Calculated properties

We ran r2SCAN+U shifted to the HSE06 gap on CrPaTiO6 (space group P-31c) and found that its absorption threshold for vertical transitions at α = 1 μm⁻¹ is 3.51 eV, its calculated E_onset − E_g is 0.36 eV, its absorption threshold for vertical transitions at α = 10 μm⁻¹ is 4.25 eV, its direct absorption coefficient at 589 nm is 0.00 per μm and its ideal PCE at 0.5 μm absorber thickness (direct transitions only) is 1.2 %.
We ran HSE06 on BiFI2 (space group Immm) and found that its calculated band gap is 3.0 eV.